compound	symmetry	method	remark	total magnetic moment [μB per formula unit]
CuRh3Te6	R-3	r2SCAN	-	0.00
nickel selenite	#62	PBE	-	0.00
Pt2Co2LaSi	#65	LDA	another spin order may be lower	1.68
Cr13CoIr2	P4/mmm	vdW-DF2	doubtful; another spin order may be lower	5.71